We ran r2SCAN+U on NaAgPuBr6 in P-31c and found that its avg. Bader vol. (Na) is 9.5 Å3, its avg. Bader vol. (Ag) is 20.7 Å3, its avg. Bader vol. (Pu) is 19.4 Å3 and its avg. Bader vol. (Br) is 38.2 Å3.

We ran r2SCAN meta-GGA on Ni3Rh4Si in I4/mmm and found that its avg. Bader vol. (Ni) is 10.1 Å3, its avg. Bader vol. (Rh) is 14.8 Å3 and its avg. Bader vol. (Si) is 9.6 Å3.

We ran r2SCAN meta-GGA on Y4Se7 in P-42m and found that its avg. Bader vol. (Y) is 15.2 Å3 and its avg. Bader vol. (Se) is 29.2 Å3.

We ran r2SCAN meta-GGA on MgPd12Ag3 in P4/mmm and found that its avg. Bader vol. (Mg) is 5.3 Å3, its avg. Bader vol. (Pd) is 16.3 Å3 and its avg. Bader vol. (Ag) is 14.8 Å3.

When Cs2LiAlP2 in Ibam is calculated with r2SCAN+rVV10, the avg. Bader vol. (Cs) is 36.0 Å3, the avg. Bader vol. (Li) is 3.9 Å3, the avg. Bader vol. (Al) is 6.5 Å3 and the avg. Bader vol. (P) is 38.6 Å3.

When Na2ZnInF8 in P2/m is calculated with r2SCAN meta-GGA, the avg. Bader vol. (Na) is 7.8 Å3, the avg. Bader vol. (Zn) is 7.6 Å3, the avg. Bader vol. (In) is 11.7 Å3 and the avg. Bader vol. (F) is 15.7 Å3.

When CoNb3(PO4)6 in P1 is calculated with r2SCAN+U, the avg. Bader vol. (Co) is 7.3 Å3, the avg. Bader vol. (Nb) is 8.8 Å3, the avg. Bader vol. (P) is 2.8 Å3 and the avg. Bader vol. (O) is 16.3 Å3.

We ran r2SCAN+rVV10 on titanium tetrachloride in P21/c and found that its avg. Bader vol. (Ti) is 9.6 Å3 and its avg. Bader vol. (Cl) is 33.4 Å3.

When CePu4O10 in I4/mmm is calculated with r2SCAN+U, the avg. Bader vol. (Ce) is 14.9 Å3, the avg. Bader vol. (Pu) is 15.2 Å3 and the avg. Bader vol. (O) is 12.3 Å3.

When Pd6Au5In in Immm is calculated with r2SCAN meta-GGA, the avg. Bader vol. (Pd) is 15.6 Å3, the avg. Bader vol. (Au) is 17.7 Å3 and the avg. Bader vol. (In) is 14.4 Å3.

When InPuSn2Cl8 in P-1 is calculated with r2SCAN+U, the avg. Bader vol. (In) is 32.5 Å3, the avg. Bader vol. (Pu) is 20.9 Å3, the avg. Bader vol. (Sn) is 26.0 Å3 and the avg. Bader vol. (Cl) is 33.8 Å3.

We ran r2SCAN meta-GGA on BaYCuS3 in Cmcm and found that its avg. Bader vol. (Ba) is 26.0 Å3, its avg. Bader vol. (Y) is 14.1 Å3, its avg. Bader vol. (Cu) is 13.4 Å3 and its avg. Bader vol. (S) is 28.5 Å3.